When Fr4Ca3Br10 (I4/mmm) is calculated with r2SCAN+rVV10, the m_h (∥ ab) is 2.9 m_0 and the effective mass of holes in the c direction is 40 m_0.
When Cu2CoSiS4 (No. 31) is calculated with r2SCAN, the hole mass along the a-axis is 0.57 m_0, the effective mass of holes in the c direction is 2.1 m_0 and the hole effective mass along [010] is 7.9 m_0.
When SrPbBr2F2 (No. 99) is calculated with r2SCAN, the m_h (∥ ab) is 2.2 m_0 and the effective mass of holes in the c direction is 3.4 m_0.
When RbNaTl2I4 (rubidium sodium thallium iodide) (No. 10) is calculated with r2SCAN+rVV10, the effective mass of holes at 8° to the ab-plane normal is 0.66 m_0, the valence-band hole effective mass at an angle of 8° to a is 1.4 m_0 and the hole effective mass along [010] is 1.7 m_0.
We ran r2SCAN+rVV10 on C10H4Cl2N2S (No. 2) and found that its effective hole mass along a direction 11 degrees from the crystallographic b axis is 0.93 m_0, its valence-band hole effective mass at an angle of 9° to a is 2.1 m_0 and its effective mass of holes along c* is 42 m_0.
We ran r2SCAN+U on Sr2TmMoO6 (strontium thulium molybdenum oxide) (No. 12) and found that its hole effective mass along [010] is 4.2 m_0, its valence-band hole effective mass at an angle of 10° to c is 5.4 m_0 and its hole effective mass at 10° from the a* axis is 30 m_0.
We ran r2SCAN+U+rVV10 on Hg2CrF8 (mercury chromium fluoride) (No. 12) and found that its effective mass of holes at 23° to the ab-plane normal is 1.7 m_0 and its hole effective mass at 2° from [10−1] is 2.1 m_0.
We ran r2SCAN+rVV10 on C6H8Cl8N4Pt (Pnnm) and found that its effective mass of holes in the c direction is 2.3 m_0 and its hole mass along the a-axis is 30 m_0.
When C15H11NS (No. 36) is calculated with r2SCAN+rVV10, the hole effective mass along [010] is 1.6 m_0, the effective mass of holes in the c direction is 1.8 m_0 and the hole mass along the a-axis is 5.2 m_0.
When KAgHgBr6 (potassium silver mercury bromide) (No. 1) is calculated with r2SCAN+rVV10, the valence-band hole effective mass at an angle of 13° to a is 1.0 m_0, the effective mass of holes at 18° to the ab-plane normal is 3.3 m_0 and the effective hole mass along a direction 19 degrees from the crystallographic b axis is 8.4 m_0.
When C18H24CdN10O6 (No. 2) is calculated with r2SCAN+rVV10, the hole effective mass at 8° from [1−1−1] is 4.0 m_0, the hole effective mass at 14° from [01−1] is 7.7 m_0 and the valence-band hole effective mass at an angle of 13° to a is 11 m_0.
We ran r2SCAN+rVV10 on Tl3NdSm2S6 (thallium neodymium samarium sulfide) (No. 12) and found that its effective mass of holes along c* is 0.22 m_0, its hole effective mass along [010] is 0.52 m_0 and its hole mass along the a-axis is 0.52 m_0.
We ran r2SCAN+rVV10 on TlS2O6F2 (P-3) and found that its m_h (∥ ab) is 8.1 m_0.
When FrHS2O6F2 (No. 15) is calculated with r2SCAN, the effective mass of holes in the c direction is 6.3 m_0 and the effective mass of holes normal to the (100) plane is 15 m_0.
When K6Ti2O7 (potassium titanium oxide) (No. 14) is calculated with r2SCAN, the hole effective mass along [010] is 14 m_0 and the effective mass of holes in the c direction is 16 m_0.
When Zn2VWO6 (zinc vanadium tungsten oxide) (No. 14) is calculated with r2SCAN+U, the hole effective mass along [010] is 1.5 m_0, the valence-band hole effective mass at an angle of 3° to a is 1.6 m_0 and the effective mass of holes at 3° to the ab-plane normal is 8.5 m_0.
When PuO2Cl2 (No. 62) is calculated with r2SCAN, the hole mass along the a-axis is 3.2 m_0, the hole effective mass along [010] is 6.9 m_0 and the effective mass of holes in the c direction is 7.0 m_0.
When NaRhCl4 (sodium rhodium chloride) (No. 15) is calculated with r2SCAN+rVV10, the valence-band hole effective mass at an angle of 2° to a is 2.9 m_0, the effective mass of holes at 2° to the ab-plane normal is 9.6 m_0 and the hole effective mass along [010] is 14 m_0.
We ran r2SCAN on La2YRhO6 (lanthanum yttrium rhodium oxide) (No. 14) and found that its effective mass of holes at 5° to the ab-plane normal is 3.6 m_0, its hole effective mass along [010] is 3.7 m_0 and its valence-band hole effective mass at an angle of 5° to a is 4.6 m_0.
When LiNbCl6 (lithium niobium chloride) (No. 148) is calculated with r2SCAN+rVV10, the m_h (∥ ab) is 3.5 m_0 and the effective mass of holes in the c direction is 1.8 m_0.
When SrZn2As2 (strontium zinc arsenide) (No. 139) is calculated with r2SCAN, the m_h (∥ ab) is 1.4 m_0 and the effective mass of holes in the c direction is 0.11 m_0.
When Sn2AsP (No. 160) is calculated with r2SCAN+rVV10, the m_h (∥ ab) is 2.4 m_0 and the effective mass of holes in the c direction is 0.17 m_0.
When ZnBeSi2O6 (No. 72) is calculated with r2SCAN, the hole mass along the a-axis is 1.3 m_0, the effective mass of holes in the c direction is 2.8 m_0 and the hole effective mass along [010] is 4.1 m_0.
When Sr3O2(AsO4) (No. 36) is calculated with r2SCAN, the effective mass of holes in the c direction is 17 m_0.
When Sr2Ti6O11N2 (No. 8) is calculated with r2SCAN, the hole effective mass along [010] is 3.1 m_0 and the hole effective mass at 24° from [10−1] is 19 m_0.
When CHN5O3 (No. 9) is calculated with r2SCAN+rVV10, the hole effective mass at 4° from [101] is 3.5 m_0, the hole effective mass along [010] is 10 m_0 and the hole effective mass at 11° from [10−1] is 12 m_0.
We ran r2SCAN+rVV10 on Sr(SH)2 (No. 164) and found that its m_h (∥ ab) is 1.1 m_0 and its effective mass of holes in the c direction is 2.4 m_0.
When MgVSiO5 (P1) is calculated with r2SCAN+U, the valence-band hole effective mass at an angle of 5° to a is 3.4 m_0 and the m_h* (20° from b*) is 23 m_0.
When Co2(SeO3)Cl2 (No. 11) is calculated with r2SCAN+U+rVV10, the hole effective mass at 22° from [101] is 9.1 m_0, the hole effective mass along [010] is 13 m_0 and the hole effective mass at 6° from [10−1] is 44 m_0.
We ran r2SCAN+rVV10 on NH4NaS (R-3m) and found that its m_h (∥ ab) is 4.6 m_0 and its effective mass of holes in the c direction is 3.9 m_0.
We ran r2SCAN+rVV10 on C14H12O2 (No. 2) and found that its valence-band hole effective mass at an angle of 12° to a is 5.2 m_0, its hole effective mass at 20° from [01−1] is 21 m_0 and its hole effective mass at 13° from [1−1−1] is 50 m_0.
We ran r2SCAN+rVV10 on CsBCl3 (No. 58) and found that its hole mass along the a-axis is 2.3 m_0 and its effective mass of holes in the c direction is 44 m_0.